SevenNet-0 (machine-learned potential) run on CdZnZr₄O (No. 2) (remark: doubtful: it relaxed to a cell whose proportions differ from the given one's by over 8%) finished: bulk modulus B = 73 GPa
GGA-PBEsol run on Ta4Cu3AgAl4 (P2/m) finished: bulk modulus B = 180 GPa